Computed values

formula  space group  functional  remark  result
Hf2CrIr  P4/mmm  vdW-DF-C09  -  net magnetic moment 0.94 μB per formula unit
Ti₈Ta₄Sn₅C₈  P6̄m2  DFT (r2SCAN)  -  net moment 0.00 μB/formula unit
Mn₃Pt  P4̄m2  DFT (r2SCAN)  -  magnetic moment 0.00 μB/formula unit
RbV₃W₆Si₁₈N₃₆  P6̄m2  DFT (r2SCAN)  -  magnetic moment per formula unit 0.00 μB
BaSrBi2NiTe2O12  R3  N12-SX  another spin order may be lower  magnetic moment 2.00 μB per formula unit
Ba₃Ta₂CrO₉  P3̄m1  r2SCAN-L  another spin order may be lower  magnetic moment 2.00 μB/formula unit
CsCl-type CaTl  Pm3̄m  DFT (r2SCAN)  -  net magnetisation per formula unit 0.00 μB
AmNTe  P4/nmm  rVV10+SOC  another spin order may be lower  net magnetic moment 4.40 μB/formula unit
Mn₂Ga  Fmmm  DFT (r2SCAN)  another spin order may be lower  total magnetic moment per formula unit 7.26 μB
InAsO₃  R3m  DFT (r2SCAN)  -  total spin moment per formula unit 0.00 μB
Rb₂CuSb  C2/m  HSEsol  -  net moment per formula unit 0.00 μB
Sc₂O₂Se  P3̄m1  DFT (r2SCAN)  -  total magnetic moment per formula unit 0.00 μB
Cs₂CuPuBr₆  C2/m  r2SCAN+rVV10  -  total magnetic moment 5.0 μB/formula unit
YCo5  P6/mmm  DFT (r2SCAN)  -  magnetic moment per formula unit 7.89 μB
Ba₂TiMnSe₆  P3̄m1  hybrid DFT (HSE06)  not the ground state  magnetic moment 3.02 μB per formula unit
Na2CaSiO4  Pc  DFT (r2SCAN)  -  total magnetic moment 0.00 μB/formula unit
PrZn3Si2  P6/mmm  r2SCAN+D4  another spin order may be lower  total spin moment per formula unit 2.67 μB
Li5TaO5  C2/m  DFT (r2SCAN)  -  total magnetic moment per formula unit 0.00 μB
ZrW₂O₈  P3̄m1  optB86b-vdW  -  total magnetic moment 0.00 μB/formula unit
rhombohedral GdOF  -  WC  other calculations of this phase find no net moment  magnetic moment per formula unit 7.00 μB
U₂₀Si₁₆C₃  P6/mmm  DFT (r2SCAN)  -  total magnetic moment per formula unit 33.65 μB
ScPtSi  Pnma  DFT (PBEsol)  -  total magnetic moment 0.00 μB/formula unit
Mg₂Co₂O(OH)₇  Pm  DFT (r2SCAN)  the magnetic order is undecided  net moment per formula unit 3.00 μB
CaLaCrO₄  Aem2  DFT (PBE)  -  magnetic moment per formula unit 0.00 μB